CdCSe₃ (R-3c, rhombohedral)
functional: GGA-PBE
lowest optical phonon frequency at Γ (imaginary shown as negative): -50.11 cm^-1

La2MnGa6 (Fm-3m)
functional: LDA
remark: doubtful: it includes the strain energy of another functional's geometry
formation energy per atom: -0.55 eV atom⁻¹

CoBa₃O₅ (I4/mcm, tetragonal)
functional: r²SCAN
mass per unit volume: 5.93 g/cm³
cohesive energy: 5.19 eV atom⁻¹

BiCsO₂ (P-3m1, trigonal)
functional: r²SCAN
mass per unit volume: 6.58 g/cm³
ΔE vs. competing phases: 51 meV per atom
cohesive energy: 3.57 eV atom⁻¹